First-principles data

hybrid DFT (HSE06) gives Ga3AlP4 [I-42m, #121] a complexity factor of the holes in HSE06 of 2.3, a hole mass in HSE06, in the lightest direction of 0.55 mₑ, a hole mass in HSE06, in the heaviest direction of 0.57 mₑ, a least vertical distance from the holes' band to the next, near its edge, in HSE06 of 0.00 eV, an assured complexity factor of the holes in HSE06 of 2.3 and an assured density-of-states mass of the holes in HSE06 of 0.96 mₑ.
r²SCAN+rVV10 predicts that BiGeSe4 [P21212, #18] has a magnetic moment of 0.0 μB/atom.
DFT (r2SCAN) gives BiIrSe [P213] a shear modulus of 76.4 GPa, a Young's modulus of 191 GPa, a Poisson ratio of 0.25, a density of 12.5 g/cm³, a hydrostatic bulk modulus of 128 GPa and a universal anisotropy index of 0.14. Experimentally, it has a density of 12.82 g/cm³ (pyrite type, 298 K, ordered, X-ray density).
r²SCAN+rVV10 predicts that the (1 3 1) surface of SrAl2SiS6 [C2/c, #15] (S-terminated, with Sr beneath, from the bulk band edges) has a surface electron affinity of 3.8 eV.
r²SCAN+rVV10 predicts that Hg2Cd3SeS4 [I-4m2, #119] has a density of 6.06 g/cm³, an energy above competing phases of 20 meV/atom and a cohesive energy of 2.60 eV/atom.
r²SCAN+rVV10 gives TeSO5 [P-1, #2] an energy above hull of 0.0 meV/atom, a cohesive energy of 4.10 eV/atom, a density of 4.26 g/cm³ and a formation energy with spin-orbit coupling of -1.254 eV/atom.
r²SCAN+rVV10 with HSE06 band edges gives monolayer HfS2 stacked on monolayer PtTeSe an electron barrier from the lower sheet into the upper of -0.316 eV.
DFT (r2SCAN) predicts that Rh2Pt6Cu [C2/m, #12] has a states at Fermi level with spin-orbit coupling of 1.19 per eV per atom and a cohesive energy with spin-orbit coupling of 5.08 eV/atom.
hybrid DFT (HSE06) gives Tl3WBr2Cl6 [P-1, #2] a sizes of the largest moments within atomic spheres (W) of 0.60 μB.
DFT (r2SCAN) predicts that Ti3FeCo2 [P4/mmm, #123] has a log moment slope with log volume of 2.98 and a hydrostatic bulk modulus of 149 GPa.
DFT (r2SCAN) gives chromatite (CaCrO4) (at 300 K) a lattice thermal conductivity of 5.2 W/(m K), an isotopically pure lattice thermal conductivity of 5.2 W/(m K), a lattice thermal conductivity in 100 nm grains of 4.1 W/(m K), a lattice thermal diffusivity of 2.3 mm²/s, an isochoric heat capacity of 2.22 MJ/(m³ K) and a heat capacity weighted anharmonic linewidth percent of frequency of 3.0.
DFT (LDA) predicts that ZrSSe [P3m1] has a formation energy of -1.5 eV/atom.